PBE predicts that Ni10Pt2CrV3 [No. 25] (remark: another spin order may be lower) has a total spin moment of 1.58 μB/formula unit.
r2SCAN predicts that Ga2Fe6B [No. 189] has a total spin moment of 15.00 μB/formula unit.
AM05 predicts that PdCoFe2 [No. 123] (remark: another spin order may be lower) has a total spin moment of 7.46 μB/formula unit.
r2SCAN predicts that SrMgSbF [P4/nmm] has a total spin moment of 0.00 μB/formula unit.